According to r²SCANh, TaCuO3 (C2/m) (remark: without LO-TO splitting) has a highest zone-center phonon of 942 cm⁻¹.